r2SCAN+rVV10 predicts that Bi3O2S3 (I4/mmm) has a unit cell volume (32 atoms) of 657.3 Å³.